## monoclinic P2 S3 Sb1 Y6 (space group C2/m, monoclinic)
DFT-r2SCAN results
density of states at the Fermi level with spin-orbit coupling: 0.30 per eV per atom